Simulation summary

crystal, space group, functional, result
LiFeF6, R-3, r2SCAN+U, "cell volume (hexagonal axes, Z = 3) 270.2 Å³"
indium phosphate, Imma, r²SCAN, cell volume (72 atoms) 1009 Å³
Cu3NiNb4, Pmm2, PBEsol, cell volume 116.9 Å³; number of formula units Z 1
TiHfSi4, Amm2, PBEsol, cell volume 180.0 Å³; number of formula units Z 2
rubidium hexafluorouranate(IV), Cmcm, r2SCAN+U, cell volume 636.8 Å³; number of atoms in the cell 36; volume per atom 17.69 Å³
RbCsO6Cl2, R3m, PBE, "cell volume (hexagonal axes, 30 atoms) 629.7 Å³; volume per atom 20.99 Å³"
InSb2Se, C2/m, rev-vdW-DF2, cell volume (16 atoms) 469.8 Å³
SiB4N5, C2, PBE, cell volume 440.0 Å³; number of atoms in the cell 40
Rh3Nb, Pm-3m, PET-OMat-S (machine-learned potential), cell volume (4 atoms) 59.25 Å³
YLuCl6, R-3, r²SCAN, "cell volume (hexagonal axes, Z = 3) 664.8 Å³"
ZrTaC2, R-3m, PBE, cell volume (hexagonal axes) 290.1 Å³; number of formula units Z 6
Al4CuCo2Ru, I4/mmm, PET-OMat-S (machine-learned potential), cell volume 199.9 Å³; number of formula units Z 2
SnMg2GeN4, Pc, PET-MAD-S 1.6+D3(BJ) (machine-learned potential), cell volume 203.6 Å³; number of atoms in the cell 16
AlGaIn2SbAs3, Cm, MACE-MPA-0 (machine-learned potential), cell volume 449.1 Å³; number of atoms in the cell 16; volume per atom 28.07 Å³
monazite-type LaAsO4, P21/c, HSE06, cell volume (Z = 4) 333.8 Å³; volume per atom 13.91 Å³
Mo6CoAl, Pm-3, EAM (force field), cell volume (8 atoms) 127.2 Å³
VHfO4, Cmmm, r²SCAN, cell volume 134.0 Å³; number of formula units Z 2
hafnium trisulfide, P21/m, r2SCAN+D4, cell volume (8 atoms) 165.3 Å³
Cu4Zr3Ge4, Immm, r²SCAN, cell volume 345.6 Å³; number of formula units Z 2
ZnHgSe2, P3m1, PBEsol, cell volume (4 atoms) 102.3 Å³
LiIrTe2, P-3m1, MS2, cell volume 85.06 Å³; number of atoms in the cell 4
Co3PdGeSi3, R3, PBE, cell volume (hexagonal axes) 291.2 Å³; number of atoms in the cell 24
BiMn2P, P63/mmc, r²SCAN, cell volume 153.4 Å³; number of atoms in the cell 8; volume per atom 19.17 Å³
PbCs4Cl6, R-3c, PET-OMAD-S (machine-learned potential), cell volume (hexagonal axes) 2426 Å³; number of atoms in the cell 66; volume per atom 36.76 Å³
GeSiC2, R3m, SevenNet-l3i5 (machine-learned potential), cell volume (hexagonal axes) 135.9 Å³; number of formula units Z 3
TlLiGeF6, P312, HSE06, cell volume 143.2 Å³; number of formula units Z 1
FrLiPo, P4/nmm, r2SCAN+rVV10, cell volume (6 atoms) 228.6 Å³
PtNi5Ti6, P-1, r²SCAN, cell volume (12 atoms) 165.4 Å³
Sn2Al2Ba3, Immm, r²SCAN, cell volume (Z = 2) 505.4 Å³
PdNiGeSi, Pmn21, PBEsol, cell volume (8 atoms) 111.2 Å³; volume per atom 13.90 Å³
ZnV3Nb2, Amm2, PET-OMAD-S (machine-learned potential), cell volume (Z = 2) 175.9 Å³; volume per atom 14.66 Å³
sodium bismuthide, Fm-3m, PET-MAD-S 1.6 (machine-learned potential), cell volume (16 atoms) 438.1 Å³